r2SCAN meta-GGA gives rhombohedral Nb3C2O2 (R-3m) a total spin moment per formula unit of 0.00 μB.

DFT-LDA predicts that TiIrCoRu (F-43m) (remark: another spin order may be lower) has a total spin moment per formula unit of 1.85 μB.

r2SCAN+rVV10 predicts that orthorhombic yttrium gallium sulfide (Y3GaS) (Cmcm) has a total spin moment per formula unit of 0.56 μB.

HSE06 hybrid DFT predicts that monoclinic CsLi2(OH)3 (P21/m) has a total spin moment per formula unit of 0.00 μB.

PBE+U gives cubic perovskite lanthanum orthoferrite (remark: another spin order may be lower) a total spin moment per formula unit of 5.00 μB.

r2SCAN+rVV10 gives Rb2MgO2 (Ibam) a total spin moment per formula unit of 0.00 μB.

r2SCAN meta-GGA gives triclinic Y15CoSe16S16 (P1) a total spin moment per formula unit of 0.00 μB.

r2SCAN meta-GGA gives cubic potassium barium tantalum oxide (KBaTa2O6) (Fm-3m) a total spin moment per formula unit of 0.00 μB.

r2SCAN meta-GGA predicts that monoclinic zinc tungsten molybdenum oxide (ZnWMoO7) (P21) has a total spin moment per formula unit of 0.00 μB.

DFT (PBE) gives tetragonal Sr-Ni-Au-Ga compound SrNi2AuGa (P4/nmm) a total spin moment per formula unit of 0.00 μB.

DFT (PBEsol) predicts that rhombohedral titanium bismuth ruthenium oxide (TiBiRu2O6) (R3) (remark: another spin order may be lower) has a total spin moment per formula unit of 0.98 μB.

r2SCAN meta-GGA gives Ca2Fe2TaN5 (P-421m) a total spin moment per formula unit of 0.00 μB.

r2SCAN meta-GGA predicts that FeInTh2PO5 (P4/nmm) has a total spin moment per formula unit of 0.00 μB.

r2SCAN meta-GGA gives tetragonal zirconium dioxide (P42/nmc) a total spin moment per formula unit of 0.00 μB.

r2SCAN meta-GGA predicts that rhombohedral zinc aluminum nitride (ZnAlN) (R3m) has a total spin moment per formula unit of 0.00 μB.

r2SCAN+rVV10 gives trigonal Ge3Si5 (P-3m1) a total spin moment per formula unit of 0.00 μB.

r2SCAN meta-GGA gives ZnGa2GeN4 (I-4) a total spin moment per formula unit of 0.00 μB.

r2SCAN meta-GGA gives tetragonal Nb-Mn-Al compound NbMnAl2 (P4/mmm) a total spin moment per formula unit of 0.00 μB.

r2SCAN+rVV10 predicts that orthorhombic indium(III) sulfide (Imm2) has a total spin moment per formula unit of 0.00 μB.

DD-RSH-CAM gives SrMnTeO6 (P312) (remark: other calculations of this phase find no net moment) a total spin moment per formula unit of 3.00 μB.

r2SCAN+U gives monoclinic chromium(II) diphosphate (C2/m) a total spin moment per formula unit of 0.00 μB.

r2SCAN+U predicts that K3W4O13 (I4/mmm) has a total spin moment per formula unit of 0.00 μB.

r2SCAN+rVV10 gives K2ScSb3Se4 (R-3m) a total spin moment per formula unit of 0.00 μB.

r2SCAN meta-GGA predicts that rhombohedral La-Co-Ni-Ag compound La6CoNiAg2 (R-3) has a total spin moment per formula unit of 0.00 μB.

r2SCAN+rVV10 gives monoclinic boron diselenide (P21/c) a total spin moment per formula unit of 0.00 μB.

r2SCAN+rVV10 predicts that rhombohedral Ra-Ba-Pt compound RaBaPt (R3m) has a total spin moment per formula unit of 0.00 μB.

r2SCAN meta-GGA gives hexagonal cesium sodium nickel hydride (CsNaNi2H6) (P63/mmc) a total spin moment per formula unit of 0.00 μB.

r2SCAN+rVV10 predicts that trigonal Zn2AlAsTe2 (P3m1) has a total spin moment per formula unit of 0.00 μB.

r2SCAN+rVV10 predicts that SnBrF (Pnma) has a total spin moment per formula unit of 0.00 μB.

r2SCAN+rVV10 gives monoclinic CaSe7O15 (Pm) a total spin moment per formula unit of 0.00 μB.

DFT (PBEsol) predicts that tetragonal sodium copper sulfide (NaCu3S2) (P-42m) has a total spin moment per formula unit of 0.00 μB.

r2SCAN meta-GGA predicts that cubic barium nickel iridium oxide (Ba2NiIrO6) (Fm-3m) has a total spin moment per formula unit of 5.0 μB.